FeIr2Co intermetallic (Pmmn) / PET-OMat-S (machine-learned potential) / GH: 128.0 GPa / E_Hill: 305.7 GPa / Voigt-Reuss-Hill Poisson ratio ν_VRH: 0.194 / speed of sound (longitudinal, polycrystalline): 4.528 km s⁻¹ / isotropic aggregate VS: 2.789 km s⁻¹ / Debye temperature (elastic): 393.8 K
tungsten zinc selenide W2ZnSe4 (Fd-3m) / PET-MAD-S 1.6 (machine-learned potential) / GH: 20.81 GPa / E_Hill: 58.51 GPa / C11: 135.2 GPa / C12: 87.82 GPa / C44: 19.08 GPa / Voigt-Reuss-Hill Poisson ratio ν_VRH: 0.406
titanium tungsten antimonide Ti5WSb2 (P-4m2) / PET-OMat-S (machine-learned potential) / GH: 51.17 GPa / E_Hill: 135.7 GPa / C11: 219.7 GPa / C12: 91.44 GPa / C13: 71.58 GPa / C33: 264.0 GPa
Hf4GaGeC2 (P-6m2) / PET-MAD-S 1.6 (machine-learned potential) / GH: 101.0 GPa / E_Hill: 246.6 GPa / C11: 267.3 GPa / C12: 70.79 GPa / C13: 96.75 GPa / C33: 263.2 GPa